{"compound": "periclase (magnesium monoxide)", "system": "Na_Mg–Li_Mg center", "method": "HSE", "defect magnetic moment μ in the q = 0 state [Bohr magnetons]": 2, "defect magnetic moment μ in the q = -1 state [Bohr magnetons]": 1, "defect magnetic moment μ in the q = -2 state [Bohr magnetons]": 0}
{"compound": "A-lanthanum sesquioxide", "system": "Sr_La–Si_La center", "method": "HSE", "defect magnetic moment μ in the q = +1 state [Bohr magnetons]": 1, "defect magnetic moment μ in the q = 0 state [Bohr magnetons]": 0, "defect magnetic moment μ in the q = -2 state [Bohr magnetons]": 0}
{"compound": "elemental silicon-I", "system": "P_Si–As_Si center", "method": "HSE", "defect magnetic moment μ in the q = +2 state [Bohr magnetons]": 0, "defect magnetic moment μ in the q = +1 state [Bohr magnetons]": 1, "defect magnetic moment μ in the q = 0 state [Bohr magnetons]": 0}